compound & space group & case & functional & remark & result \\
\hline
LaPt2Sn & R-3m & on the lattice of LaPt2Ga & vdW-DF2 & - & D(E) averaged from about 0.2 eV below to about 0.2 eV above EF 0.661 states/eV per atom; ⟨vF⟩ 5.601 10⁵ m/s \\
rhombohedral perovskite LaCuO3 & - & uniaxial [11-20] strain of +2.4% & r2SCAN meta-GGA & - & D(E) averaged from about 0.2 eV below to about 0.2 eV above EF 0.255 states/eV per atom; strain energy 3.122 meV atom⁻¹; uniaxial stress (tension positive) 3.974 GPa \\
ZrMn2As2 (zirconium manganese arsenide) & I4/mmm & - & DFT-LDA & - & D(E) averaged from about 0.2 eV below to about 0.2 eV above EF 0.800 states/eV per atom; electron spin polarization in an energy window around EF 18.91 %; maximum atom-resolved spin moment 2.296 μ_B \\
CoCN2 & P63/mmc & -1% biaxial strain in the (0001) plane & HSE06 hybrid DFT & - & D(E) averaged from about 0.2 eV below to about 0.2 eV above EF 0.259 states/eV per atom; strain energy 1.435 meV atom⁻¹; mean in-plane stress (negative in compression) -2.742 GPa \\
intermetallic Fe5Pt3Pd2 & P4/mmm & (101)-oriented surface, thickness t = 10.6 Å & r2SCAN meta-GGA & - & D(E) averaged from about 0.2 eV below to about 0.2 eV above EF 0.612 states/eV per atom; electron spin polarization in an energy window around EF -51.57 %; maximum atom-resolved spin moment 3.421 μ_B \\
molybdenum diphosphide & Cmc2_1 & +2.25% shear deformation between [001] and [010] & r²SCAN+D3(BJ)-ATM & - & D(E) averaged from about 0.2 eV below to about 0.2 eV above EF 0.159 states/eV per atom; strain energy 3.705 meV atom⁻¹; shear stress σs 3.614 GPa \\
intermetallic La2PdPt & Amm2 & - & DFT (PBEsol) & - & D(E) averaged from about 0.2 eV below to about 0.2 eV above EF 0.733 states/eV per atom; ⟨vF⟩ 5.044 10⁵ m/s; Voigt–Reuss–Hill shear modulus 21.69 GPa; Hill-averaged Young's modulus 59.93 GPa; ħω_p (directional average) 4.950 eV; mean ρ0 × λ over crystal directions 11.78 10⁻¹⁶ Ω m² \\
TaWGe (tantalum tungsten germanide) & P-62m & (10-10)-oriented surface, thickness t = 18.3 Å & optB88-vdW & - & D(E) averaged from about 0.2 eV below to about 0.2 eV above EF 0.488 states/eV per atom \\
CuAl2 & Cmcm & - & BEEF-vdW & - & D(E) averaged from about 0.2 eV below to about 0.2 eV above EF 0.341 states/eV per atom \\
Sn4C5 (tin carbide) & I4/m & - & r2SCAN meta-GGA & - & D(E) averaged from about 0.2 eV below to about 0.2 eV above EF 0.627 states/eV per atom \\
Ta2CSeTe & - & nanosheet, 2L, parallel, top-layer Te over bottom-layer C & rev-vdW-DF2 & - & D(E) averaged from about 0.2 eV below to about 0.2 eV above EF 0.193 states/eV per atom \\
Hf3S2Se3Te & P3m1 & -2.4% biaxial strain in the (0001) plane & r²SCAN+D3(BJ) & - & D(E) averaged from about 0.2 eV below to about 0.2 eV above EF 0.165 states/eV per atom; strain energy 12.87 meV atom⁻¹; mean in-plane stress (negative in compression) -3.344 GPa \\
KPtH3 (potassium platinum hydride) & P6_3/mmc & at the lattice parameters of KPdH3 & HSE06 hybrid DFT & doubtful & D(E) averaged from about 0.2 eV below to about 0.2 eV above EF 0.070 states/eV per atom \\
intermetallic NbWMo4 & Cmm2 & - & HSE12s+SOC & - & D(E) averaged from about 0.2 eV below to about 0.2 eV above EF 0.397 states/eV per atom \\
HfAuIn & P4/nmm & - & r2SCAN meta-GGA & - & D(E) averaged from about 0.2 eV below to about 0.2 eV above EF 0.331 states/eV per atom; total energy with respect to the F-43m structure 154.3 meV atom⁻¹ \\
intermetallic Nb6WPt & I4/mmm & (100)-oriented surface, thickness t = 6.9 Å & SOGGA & - & D(E) averaged from about 0.2 eV below to about 0.2 eV above EF 1.203 states/eV per atom \\